Calculated properties

HSE06 with spin–orbit coupling gives electrons as charge carriers in NaBaSbS3 [#14] a maximum PF/τ at 300 K of 9.8 ×10¹⁰ W/(m K² s), a maximum PF/τ at 600 K of 21 ×10¹⁰ W/(m K² s) and a maximum PF/τ at 900 K of 30 ×10¹⁰ W/(m K² s).
HSE06 hybrid DFT predicts that O vacancy in CsSb(PO4)2 [P-3] (site 2d at 1/3 2/3 0.15) (remark: further charges may be stable) has a charge-state transition level (2+/+) referenced to the VBM of 1.73 eV, a charge-state transition level (2+/+) under the CBM of 3.51 eV, a charge-state transition level (+/0) referenced to the VBM of 2.13 eV and a donor ionization energy (+/0) of 3.11 eV.
r2SCAN meta-GGA predicts that a PdBi(10-10) slab [#194] (slab: large) has an E_ads(H) from r2SCAN of -0.14 eV, an adsorption energy of CO calculated with the r²SCAN functional of -0.89 eV and a r2SCAN adsorption energy of H relative to that of CO of 0.75 eV.
r2SCAN meta-GGA predicts that BaPtAsO6 [#149] has a theoretical Eg (insulating spin channel) of 2.79 eV.
r2SCAN meta-GGA gives La3Co2In3 [C2/m] a ΔEf of -0.4 eV atom⁻¹.
r2SCAN+rVV10 gives TlCuPaTe3 [#63] an average electron effective mass of 4.70 m_e.
HSE06 hybrid DFT gives the Cs_i defect in CsAsSe2 [#61] (remark: further charges may be stable) a charge-state transition level (+/0) referenced to the VBM of 1.35 eV and a donor ionization energy (+/0) of 0.65 eV.
r2SCAN meta-GGA predicts that Cu2MnSnTe2S2 [#5] has a cell volume per atom of 24 Å³ per atom.
r2SCAN with spin–orbit coupling predicts that KNaMoO2F4 [#129] (remark: The holes are so heavy that they may hop rather than move in bands, which the calculation assumes) has a ratio of electrical conductivity to relaxation time at 900 K without doping of 3.5e-05 ×10¹⁸ per Ω m s.
HSE06 hybrid DFT gives the N 1s XPS peak of C16H12CoN2O6 [#14] an EB measured from E_VBM of 396.17 eV.
r2SCAN meta-GGA predicts that Ba3In2Ga2 [#12] has a Ba 5p orbital occupancy per atom of 6.0, a barium 5p band centre (filled states only, Fermi level at zero) of -14.06 eV, an In 5s orbital occupancy per atom of 1.5, an indium 5s band centre (filled states only, Fermi level at zero) of -5.04 eV, an In 5p orbital occupancy per atom of 2.7 and an indium 5p band centre (filled states only, Fermi level at zero) of -1.26 eV.
r2SCAN+U gives Ti15VO24 [P1] (remark: the magnetic order is undecided) a largest atom-resolved magnetic moment of 2.04 μ_B, a magnetization of 0.00 T and an energy gain of the FM state over the most stable alternative spin configuration of -5 meV per magnetic atom.